Calculated properties

DFT (r2SCAN) run on Hf2FeGa (P4/mmm) finished: states at the Fermi level = 0.43 per eV per atom
r²SCAN+rVV10 run on Pb (001) on top of NaTaO3 (001) (remark: this method failed a lab check: a work of adhesion's change between two substrates) finished: work of separation = 0.370 J/m², work of adhesion (at most twice the metal's surface energy) = 0.374 J/m², contact angle = 101 degrees
DFT (r2SCAN) run on Ag2Au4Al (Cmmm) finished: states at the Fermi level = 0.24 per eV per atom
hybrid DFT (HSE06) run on Ba2ScZrO6 (Fm-3m) finished: sizes of the largest moments within atomic spheres (O) = 0.19 μB
r²SCAN with HSE06 band edges run on Be2TeS (I-42d), Li_Be (remark: further charges may be stable) finished: unpaired electrons (charge 0) = 1, unpaired electrons (charge -1) = 0.00
DFT (r2SCAN) run on Tb2CuGe4O12 (P-1) finished: electron density of states mass = 14 m_e, effective density of conduction states at 300 K = 1.3e+21 per cm³, distance to the next conduction band of its spin = 1.36 eV, hole mass = 11 m_e, hole density of states mass = 10 m_e, effective density of valence states at 300 K = 8.5e+20 per cm³
a hydrogen-like model (on r²SCAN+rVV10's band mass) run on Cu2InAlTe4 (I-4), Mg on In's site (remark: a hydrogen-like estimate) finished: defect's acceptor level, above the valence-band top = 0.05 eV, defect's deepest level, from the nearer band edge = 0.05 eV
HLE16 run on BeMg7S6Se2 (P3m1) finished: hole mass (harmonic mean over directions) = 0.945 m_e
DFT (r2SCAN) run on ScZr3P4 (P2/c) finished: unscreened plasma energy of free electrons = 4.60 eV, least unscreened plasma energy over polarisations = 4.06 eV, lowest plasmon = 18.49 eV, sunlight absorbed by an opaque piece = 46 %, daylight through a 10 nm film = 44 %, width of hyperbolic range = 0.00 eV
r²SCAN+U+rVV10 run on Rb2LiCrBr6 (P-3m1) finished: field gradient Vzz (Rb) = 1.82 ×10²¹ V/m², field gradient's asymmetry (Rb) = 0.00, quadrupole coupling size (Rb) = 5.87 MHz, highest NQR line (Rb) = 2.94 MHz, field gradient Vzz (Li) = 0.027 ×10²¹ V/m², field gradient's asymmetry (Li) = 0.00
DFT (r2SCAN) run on CaYGa3 (Cmcm) finished: mean interband ε2 from 800 to 2500 nm = 20
r²SCAN+rVV10 run on Sb2Se3 (P21/m), (10-1) surface, ending in Se over SbSe2 finished: tensile surface stress averaged over directions = 0.1 N/m
HSE06+SOC run on SrYO(BO3) (Pnma), n-type conduction finished: Seebeck coefficient at 600 K (doping 1e+18 per cm³) = -510 μV/K, Seebeck coefficient at 600 K (doping 1e+19 per cm³) = -314 μV/K, Seebeck coefficient at 600 K (doping 1e+20 per cm³) = -139 μV/K, Seebeck coefficient at 600 K (doping 1e+21 per cm³) = -52 μV/K
r²SCAN+rVV10 run on ZrTe0.481Se1.519 (P-3m1), random alloy finished: formation energy = -1.44 eV/atom
r²SCAN+U run on Cs2KMnF6 (I4/mmm) finished: quadrupole coupling size (K) = 1.86 MHz, highest NQR line (K) = 0.931 MHz, field gradient Vzz (Mn) = -8.90 ×10²¹ V/m², field gradient's asymmetry (Mn) = 0.00, quadrupole coupling size (Mn) = 71.0 MHz, highest NQR line (Mn) = 21.3 MHz
DFT (r2SCAN) run on Co (P6/mmm) finished: width of hyperbolic range = 0.00 eV, mean interband ε2 from 800 to 2500 nm = 38